Computed values

* Sc2MgSi2 [P4/mbm]: r²SCAN, harmonic r2SCAN ratio of the top to the bottom of the first phonon gap (1 if gapless) 1.3, phonon zero-point energy computed with the r2SCAN functional 44.7 meV per atom, r2SCAN vibrational entropy at 298 K 121.0 J/(mol K)
* BiAl(BO3)2 [C2]: r²SCAN, harmonic r2SCAN ratio of the top to the bottom of the first phonon gap (1 if gapless) 1.02, phonon zero-point energy computed with the r2SCAN functional 100.6 meV per atom, r2SCAN vibrational entropy at 298 K 177 J/(mol K)